DFT results

crystal, space group, theory, result
CH5MnO4P, "Pnma, #62", r2SCAN+rVV10, EFG Vzz (P) -2.80 ×10²¹ V/m²; EFG asymmetry parameter η at the P site 0.76
LaIr3Ga2, "P6/mmm, #191", r2SCAN, EFG Vzz (La) 6.38 ×10²¹ V/m²; EFG asymmetry parameter η at the La site 0.00; La quadrupolar coupling constant CQ (absolute value) 31.8 MHz; highest zero-field quadrupole resonance frequency of the La nuclei 6.81 MHz; EFG Vzz (Ga) -8.24 ×10²¹ V/m²; EFG asymmetry parameter η at the Ga site 0.00
LiCr5Te8, F-43m, r2SCAN+rVV10, EFG Vzz (Li) 0.00 ×10²¹ V/m²
ScZrFe2, "P4/mmm, #123", r2SCAN, EFG Vzz (Sc) -0.11 ×10²¹ V/m²; EFG asymmetry parameter η at the Sc site 0.00; Sc quadrupolar coupling constant CQ (absolute value) 0.610 MHz; highest zero-field quadrupole resonance frequency of the Sc nuclei 0.131 MHz; EFG Vzz (Zr) 5.93 ×10²¹ V/m²; EFG asymmetry parameter η at the Zr site 0.00
Ca5Zn2Ga, "I4/mcm, #140", r2SCAN, EFG Vzz (Ga) 3.24 ×10²¹ V/m²; EFG asymmetry parameter η at the Ga site 0.00; Ga quadrupolar coupling constant CQ (absolute value) 13.4 MHz; highest zero-field quadrupole resonance frequency of the Ga nuclei 6.71 MHz
CaScRh4, F-43m, r2SCAN, EFG Vzz (Ca) 0.00 ×10²¹ V/m²; EFG Vzz (Sc) 0.00 ×10²¹ V/m²; EFG Vzz (Rh) -2.88 ×10²¹ V/m²; EFG asymmetry parameter η at the Rh site 0.00
ScIn3S6, "P2_1/m, #11", r2SCAN, EFG Vzz (Sc) 1.04 ×10²¹ V/m²; EFG asymmetry parameter η at the Sc site 0.38; Sc quadrupolar coupling constant CQ (absolute value) 5.52 MHz; highest zero-field quadrupole resonance frequency of the Sc nuclei 1.17 MHz
Nb3Co8Zn, "R3m, #160", r2SCAN, EFG Vzz (Zn) 0.10 ×10²¹ V/m²; EFG asymmetry parameter η at the Zn site 0.00; Zn quadrupolar coupling constant CQ (absolute value) 0.303 MHz; highest zero-field quadrupole resonance frequency of the Zn nuclei 0.091 MHz
Eu5Si3H, "I422, #97", r2SCAN, EFG Vzz (H) 0.06 ×10²¹ V/m²; EFG asymmetry parameter η at the H site 0.14; H quadrupolar coupling constant CQ (absolute value) 0.0039 MHz; highest zero-field quadrupole resonance frequency of the H nuclei 0.0031 MHz
LaBiSb, "Cmcm, #63", r2SCAN+rVV10, EFG Vzz (La) 1.98 ×10²¹ V/m²; EFG asymmetry parameter η at the La site 0.93; La quadrupolar coupling constant CQ (absolute value) 9.88 MHz; highest zero-field quadrupole resonance frequency of the La nuclei 1.92 MHz; EFG Vzz (Bi) 89.4 ×10²¹ V/m²; EFG asymmetry parameter η at the Bi site 0.64
MnCm6Si2S14, "P3, #143", r2SCAN, EFG Vzz (Mn) 0.028 ×10²¹ V/m²; EFG asymmetry parameter η at the Mn site 0.00; Mn quadrupolar coupling constant CQ (absolute value) 0.221 MHz; highest zero-field quadrupole resonance frequency of the Mn nuclei 0.066 MHz
Hf3AuC, "Cmcm, #63", r2SCAN, EFG Vzz (C) 0.28 ×10²¹ V/m²
CePd2In, "P6_3/mmc, #194", r2SCAN, EFG Vzz (Pd) 3.00 ×10²¹ V/m²; EFG asymmetry parameter η at the Pd site 0.03; Pd quadrupolar coupling constant CQ (absolute value) 47.9 MHz; highest zero-field quadrupole resonance frequency of the Pd nuclei 14.4 MHz; EFG Vzz (In) 18.2 ×10²¹ V/m²; EFG asymmetry parameter η at the In site 0.00
Sc2HfNi4Ge4, Immm, r2SCAN, EFG Vzz (Sc) -1.04 ×10²¹ V/m²; EFG asymmetry parameter η at the Sc site 0.81; Sc quadrupolar coupling constant CQ (absolute value) 5.55 MHz; highest zero-field quadrupole resonance frequency of the Sc nuclei 1.10 MHz; EFG Vzz (Hf) 1.81 ×10²¹ V/m²; EFG asymmetry parameter η at the Hf site 0.64
Cs2Rb3IO6, "C2/m, #12", r2SCAN, EFG Vzz (Cs) -17.5 ×10²¹ V/m²; EFG asymmetry parameter η at the Cs site 0.68; Cs quadrupolar coupling constant CQ (absolute value) 1.45 MHz; highest zero-field quadrupole resonance frequency of the Cs nuclei 0.295 MHz; EFG Vzz (I) 0.43 ×10²¹ V/m²; EFG asymmetry parameter η at the I site 0.72
Na2SrZrF8, I-4, r2SCAN, EFG Vzz (Sr) -0.29 ×10²¹ V/m²; EFG asymmetry parameter η at the Sr site 0.00; Sr quadrupolar coupling constant CQ (absolute value) 2.13 MHz; highest zero-field quadrupole resonance frequency of the Sr nuclei 0.355 MHz; EFG Vzz (Zr) -3.33 ×10²¹ V/m²; EFG asymmetry parameter η at the Zr site 0.00